With r2SCAN+rVV10, we obtain for In3GaSb4 (space group I-42m) a conduction-band density-of-states effective mass of 0.015 mₑ, a NC (300 K) of 4.7e+16 cm^-3, an energy offset of the second conduction band from the first of 1.15 eV, an effective hole mass of 0.32 mₑ, a mh* (DOS) of 0.89 mₑ and a NV (300 K) of 2.1e+19 cm^-3.

Calculations on CsHgRuCl6 (space group No. 149) with r2SCAN+rVV10 yield a conduction-band density-of-states effective mass of 6.1 mₑ, a NC (300 K) of 3.8e+20 cm^-3, a splitting between the lowest CB and the next like-spin CB of 1.54 eV, an effective hole mass of 12 mₑ, a mh* (DOS) of 11 mₑ and a NV (300 K) of 8.6e+20 cm^-3.

With r2SCAN+rVV10, we obtain for AsSe6IF6 (space group P2/c) a conduction-band density-of-states effective mass of 2.8 mₑ, a NC (300 K) of 1.2e+20 cm^-3, an energy offset of the second conduction band from the first of 0.25 eV, an effective hole mass of 3.6 mₑ, a mh* (DOS) of 5.6 mₑ and a NV (300 K) of 3.3e+20 cm^-3.

With r2SCAN+U, we obtain for LiMgWF6 (space group No. 163) a conduction-band density-of-states effective mass of 0.62 mₑ, a NC (300 K) of 1.2e+19 cm^-3, a splitting between the lowest CB and the next like-spin CB of 0.94 eV, an effective hole mass of 19 mₑ, a mh* (DOS) of 21 mₑ and a NV (300 K) of 2.4e+21 cm^-3.

With r2SCAN meta-GGA, we obtain for DyHfF7 (space group No. 4) a conduction-band density-of-states effective mass of 3.2 mₑ, a NC (300 K) of 1.5e+20 cm^-3 and an energy offset of the second conduction band from the first of 0.03 eV.

Calculations on HgGa2O4 (space group Fd-3m) with r2SCAN meta-GGA yield a conduction-band density-of-states effective mass of 0.16 mₑ, a NC (300 K) of 1.7e+18 cm^-3, an energy offset of the second conduction band from the first of 3.35 eV, an effective hole mass of 1.6 mₑ, a mh* (DOS) of 12 mₑ and a NV (300 K) of 1.1e+21 cm^-3.

Calculations on MgFeF5 (space group No. 14) with r2SCAN+U yield a conduction-band density-of-states effective mass of 49 mₑ, a NC (300 K) of 8.6e+21 cm^-3, a splitting between the lowest CB and the next like-spin CB of 0.00 eV, an effective hole mass of 19 mₑ, a mh* (DOS) of 20 mₑ and a NV (300 K) of 2.2e+21 cm^-3.

With r2SCAN+U, we obtain for LiGaCrO4 (space group No. 15) a conduction-band density-of-states effective mass of 2.9 mₑ, a NC (300 K) of 1.2e+20 cm^-3, a splitting between the lowest CB and the next like-spin CB of 0.00 eV, an opposite-spin CB edge relative to the overall CB minimum of 1.63 eV, an effective hole mass of 3.3 mₑ and a mh* (DOS) of 7.2 mₑ.

Calculations on Ag7Nb(SO4)6 (space group R-3) with r2SCAN meta-GGA yield a conduction-band density-of-states effective mass of 17 mₑ, a NC (300 K) of 1.8e+21 cm^-3, an energy offset of the second conduction band from the first of 0.00 eV, an effective hole mass of 8.1 mₑ, a mh* (DOS) of 14 mₑ and a NV (300 K) of 1.3e+21 cm^-3.

With r2SCAN meta-GGA, we obtain for ScAlCO (space group No. 166) a conduction-band density-of-states effective mass of 1.6 mₑ, a NC (300 K) of 5e+19 cm^-3, an energy offset of the second conduction band from the first of 0.47 eV, an effective hole mass of 0.57 mₑ, a mh* (DOS) of 1.7 mₑ and a NV (300 K) of 5.6e+19 cm^-3.

Calculations on KLiBeS2 (space group No. 119) with r2SCAN meta-GGA yield a conduction-band density-of-states effective mass of 0.48 mₑ, a NC (300 K) of 8.2e+18 cm^-3, an energy offset of the second conduction band from the first of 1.20 eV, an effective hole mass of 1.4 mₑ, a mh* (DOS) of 6.5 mₑ and a NV (300 K) of 4.1e+20 cm^-3.

With r2SCAN+rVV10, we obtain for RbPuBrCl3 (space group No. 12) a conduction-band density-of-states effective mass of 5.4 mₑ, a NC (300 K) of 3.1e+20 cm^-3, a splitting between the lowest CB and the next like-spin CB of 0.08 eV, an opposite-spin CB edge relative to the overall CB minimum of 1.64 eV, a mh* (DOS) of 28 mₑ and a NV (300 K) of 3.7e+21 cm^-3.

Calculations on LiSr2Al(CN2)4 (space group No. 15) with r2SCAN meta-GGA yield a conduction-band density-of-states effective mass of 0.94 mₑ, a NC (300 K) of 2.3e+19 cm^-3, an energy offset of the second conduction band from the first of 0.65 eV, an effective hole mass of 2.3 mₑ, a mh* (DOS) of 3.7 mₑ and a NV (300 K) of 1.8e+20 cm^-3.

With r2SCAN+rVV10, we obtain for AuIn5Se8 (space group C2) a conduction-band density-of-states effective mass of 0.10 mₑ, a NC (300 K) of 8.5e+17 cm^-3, an energy offset of the second conduction band from the first of 0.98 eV, an effective hole mass of 0.63 mₑ, a mh* (DOS) of 0.77 mₑ and a NV (300 K) of 1.7e+19 cm^-3.

With r2SCAN+rVV10, we obtain for Ce(IO3)4 (space group No. 86) a conduction-band density-of-states effective mass of 27 mₑ, a NC (300 K) of 3.6e+21 cm^-3, an energy offset of the second conduction band from the first of 0.00 eV, an effective hole mass of 3.7 mₑ, a mh* (DOS) of 4.3 mₑ and a NV (300 K) of 2.2e+20 cm^-3.

Calculations on TiVCl6 (space group No. 162) with r2SCAN+U+rVV10 yield a conduction-band density-of-states effective mass of 7.0 mₑ, a NC (300 K) of 4.7e+20 cm^-3, a splitting between the lowest CB and the next like-spin CB of 0.29 eV, an effective hole mass of 33 mₑ, a mh* (DOS) of 25 mₑ and a NV (300 K) of 3.2e+21 cm^-3.